DFT results

[r2SCAN meta-GGA] In2Ga2PSb3 in P3m1, -2.4% biaxial strain in the (0001) plane: strain-induced change in total energy = 12.35 meV per atom, mean in-plane stress (negative in compression) = -2.843 GPa
[r2SCAN meta-GGA] Mg2AgInSe4 in I-42m, +1.5% biaxial strain in the (100) plane: strain-induced change in total energy = 1.578 meV per atom, mean in-plane stress (negative in compression) = 0.615 GPa
[r2SCAN meta-GGA] tetragonal zircon BiVO₄, uniaxially strained by +0.75% along [001]: strain-induced change in total energy = 0.495 meV per atom, longitudinal stress in uniaxial tension (+) or compression (−) = 1.600 GPa
[PBEsol+D3] InSnO3 in P-31m, -0.8% biaxial strain in the (0001) plane: strain-induced change in total energy = 1.105 meV per atom, mean in-plane stress (negative in compression) = -1.268 GPa